DFT results

r2SCAN+rVV10 run on Na2FeSe2 (Ibam) finished: density = 3.82 g/cm³, cohesive energy = 3.47 eV/atom
r2SCAN+U run on CoMnF4 (P4/mmm) finished: energy of formation = -2.62 eV per atom
optB86b-vdW run on B2NAs (P-4m2), +2% biaxial strain in the (001) plane, other dimensions held finished: energy relative to the unstrained cell = 10.63 meV/atom, mean in-plane stress, positive in tension = 8.634 GPa
r2SCAN+rVV10 run on thallium bismuth ditelluride (No. 141) finished: volume = 33.6 Å³ per atom